DFT results

At the GGA-PBE level, Ti3Te4 (space group C2/m, no. 12) shows a net magnetization of 0.00 μ_B/atom.
At the HSE level, Na3BiZn2O6 (space group C2/m) shows a net magnetization of 0.00 μ_B/atom.
At the r²SCAN level, CsYHgF6 (space group Pmmm, no. 47) shows a net magnetization of 0.00 μ_B/atom.
At the r²SCAN level, NaZnAs (space group P4/nmm, no. 129) shows a net magnetization of 0.00 μ_B/atom.